DFT results

r2SCAN+rVV10 with HSE06 band edges predicts that calcium oxide (100)/MgAl$_{2}$Se$_{4}$(0001) has a valence offset (film less substrate) of 0.28 eV and a conduction offset (film less substrate) of 3.63 eV.
r2SCAN+rVV10 with HSE06 band edges predicts that yttrium oxyfluoride (0001)/GST124(0001) has a valence offset (film less substrate) of -2.99 eV and a conduction offset (film less substrate) of 3.44 eV.
r2SCAN+rVV10 with dielectric-dependent hybrid r2SCAN band edges gives P-4m2 Ga2AsP(100) [zincblende (110)] on F-43m ZnSe(110) (remark: not checked against measurements) a valence offset (film less substrate) of 0.95 eV and a conduction offset (film less substrate) of 0.04 eV.
r2SCAN+rVV10 with HSE06 band edges gives Ga$_{7}$Te$_{10}$(01-12)/potassium tetrachloropalladate(II) (201) a valence offset (film less substrate) of 1.79 eV and a conduction offset (film less substrate) of 0.23 eV.
r2SCAN+rVV10 with HSE06 band edges gives platinum dioxide (010)/yttrium chromite (100), fit 3 a valence offset (film less substrate) of 0.728 eV and a conduction offset (film less substrate) of -1.59 eV.
r2SCAN+rVV10 with HSE06 band edges predicts that Th$_{2}$N$_{2}$Te(103)/indium phosphide (110) has a valence offset (film less substrate) of -0.0117 eV and a conduction offset (film less substrate) of 0.652 eV.
r2SCAN+rVV10 with HSE06 band edges predicts that AlGaN$_{2}$(010) [wurtzite (10-10)]/strontium indate (101), fit 2 has a valence offset (film less substrate) of 1.51 eV and a conduction offset (film less substrate) of 2.41 eV.
r2SCAN+rVV10 with HSE06 band edges predicts that indium nitride (10-10)/strontium metaniobate (101) has a valence offset (film less substrate) of 2.29 eV and a conduction offset (film less substrate) of -1.53 eV.
r2SCAN+rVV10 with HSE06 band edges predicts that calcium zirconate (010)/palladium disulfide (001) has a valence offset (film less substrate) of -1.58 eV and a conduction offset (film less substrate) of 3.15 eV.
r2SCAN+rVV10 with HSE06 band edges gives barium fluoride (111)/barium metasilicate (001) a valence offset (film less substrate) of -1.96 eV and a conduction offset (film less substrate) of 0.414 eV.
r2SCAN+rVV10 with HSE06 band edges predicts that Fm-3m Na2O(111) on P63mc MgTe(10-10) has a valence offset (film less substrate) of 0.90 eV and a conduction offset (film less substrate) of 1.38 eV.
r2SCAN+rVV10 with HSE06 band edges predicts that hafnium disulfide (0001)/cubic zirconia(111), fit 2 has a valence offset (film less substrate) of 1.11 eV and a conduction offset (film less substrate) of -2.04 eV.
r2SCAN+rVV10 with HSE06 band edges predicts that aluminum tetraoxycarbide (010)/CaGa$_{4}$O$_{7}$(100) has a valence offset (film less substrate) of 0.920 eV and a conduction offset (film less substrate) of 1.64 eV.
r2SCAN+rVV10 with HSE06 band edges gives P21 Te2O5(001) on I4/mmm BaO2(110) a valence offset (film less substrate) of -2.36 eV and a conduction offset (film less substrate) of -2.88 eV.
r2SCAN+rVV10 with HSE06 band edges predicts that boron phosphide (100)/Ba$_{2}$ZnBi$_{2}$(010) has a valence offset (film less substrate) of -1.06 eV and a conduction offset (film less substrate) of 0.86 eV.
r2SCAN+rVV10 with HSE06 band edges predicts that lead selenide (100)/lead sulfide (100) has a valence offset (film less substrate) of 0.00569 eV and a conduction offset (film less substrate) of -0.127 eV.